DFT results

LaNi2Al9 (P6/mmm) / r2SCAN / L* value 85 / CIE a* -2 / CIELAB b* 2 / chroma C* 3